{"formula": "MgZnO₂", "sg": "P4̄m2", "case": "-1.6% biaxial strain in the (100) plane", "xc": "PBEsol", "ν_VRH": 0.370, "speed of sound (longitudinal, polycrystalline) [km/s]": 6.686, "polycrystalline shear wave velocity [km/s]": 3.034, "θ_D^el [K]": 449.8}
{"formula": "cubic ReO3", "sg": "Pm-3m", "case": "-1.2% biaxial strain in the (001) plane", "xc": "PET-OMat-S (machine-learned potential)", "E_strained − E_unstrained [meV per atom]": 8.102, "direction-averaged in-plane stress σ_ip (positive for tension) [GPa]": -8.179}
{"formula": "CaNiGeH", "sg": "P4/nmm", "case": "double counting: fixed, kelvin: 600", "xc": "PBEsol+DMFT at 600 K with a fixed double counting, paramagnetic", "band gap of the paramagnetic state from DMFT [eV]": 0.0, "mass renormalisation factor within DMFT": 1.2, "DMFT electronic specific heat coefficient per formula unit [mJ/(mol K²)]": 3.3, "largest long-lived local moment along one axis in paramagnetic DMFT [μB]": 0.1, "largest instantaneous local magnetic moment along one axis from DMFT [μB]": 0.99}
{"formula": "2H-CuAlO2", "sg": "P63/mmc", "xc": "PBE0", "calculated band gap [eV]": 4.28}
{"formula": "V₆WOs", "sg": "P4/mmm", "xc": "r²SCAN", "density [g/cm³]": 10.42, "cohesion energy [eV/atom]": 5.76, "DOS at E_F [per eV per atom]": 0.98}
{"formula": "GeIrTe", "sg": "P2₁/c", "xc": "PBE", "E_f [eV/atom]": -0.40}
{"formula": "LiPH₂Se₂", "sg": "C2/m", "xc": "HSE06", "calculated smallest direct gap [eV]": 2.51}
{"formula": "PtGaAl", "sg": "P4₂/mmc", "xc": "r²SCAN, for the best-conducting or the mean polarisation", "first plasmon energy E_p (best-conducting or mean polarisation) [eV]": 16.77}
{"formula": "hexagonal molybdenum phosphide", "case": "at 4 GPa", "xc": "r²SCAN", "phonon-limited basal-plane resistivity at 300 K [micro-ohm cm]": 11.76, "c-axis resistivity due to electron-phonon scattering at 300 K [micro-ohm cm]": 8.559, "electron-phonon coupling constant λ": 0.274, "electron mean free path λ (300 K) [nm]": 11.24}
{"formula": "Al₂SbAs", "sg": "P4̄m2", "xc": "HSE06@PBE", "calculated band gap [eV]": 1.29}
{"formula": "HfMoTi₂N₄", "sg": "I4̄m2", "xc": "PBEsol", "volume [Å3/atom]": 10.0}
{"formula": "La2Hg2Cd12Zn3", "sg": "C2/m", "xc": "r²SCAN", "density [g/cm³]": 9.01, "energy above the lowest-energy combination of other phases [meV per atom]": 36}
{"formula": "TiTaC₂", "sg": "R3̄m", "xc": "r²SCAN", "phonon-limited basal-plane resistivity at 300 K [micro-ohm cm]": 16.01, "c-axis resistivity due to electron-phonon scattering at 300 K [micro-ohm cm]": 15.44, "electron-phonon coupling constant λ": 0.542, "electron mean free path λ (300 K) [nm]": 6.264}
{"formula": "spinel cadmium aluminum selenide", "xc": "a calculation of effective masses (r²SCAN on HSE06's structure, without spin-orbit coupling)", "hole effective mass in the lightest direction [m_0]": 0.64, "maximum eigenvalue of the hole effective-mass tensor [m_0]": 0.64, "VB1–VB2 splitting at the VBM [eV]": 0.55, "minimum energy separation to the next conduction band for states near the CBM [eV]": 0.16, "minimum energy spacing between the highest and second-highest valence bands near the band edge [eV]": 0.00, "direction-averaged effective mass of electrons or holes, whichever is heavier (r2SCAN) [m_0]": 0.64}
{"formula": "TiNiSi", "sg": "F-43m", "case": "+1.2% uniaxial strain along [001]", "xc": "PBEsol", "remark": "doubtful", "conduction-band effective mass [m_0]": 0.88}
{"formula": "SiC (polytype 4H, dopant Al, dopant concentration 10^20.3/cm³, growth temp. 1200 °C, anion share 1)", "xc": "VASP (PBEsol with hybrid band edges)", "log10 of the free hole concentration p in cm⁻³": 16.31, "log10 of the compensating charge density in cm⁻³": 19.59, "solute supersaturation Δμ [eV]": 0.792}